Compound  Space group  Case  Method  Volume [Å³ per atom]
V$_x$Mn$_{1-x}$O$_2$ (x = 0.25)  P4$_2$/mnm  disordered solid solution  r2SCAN+U  9.4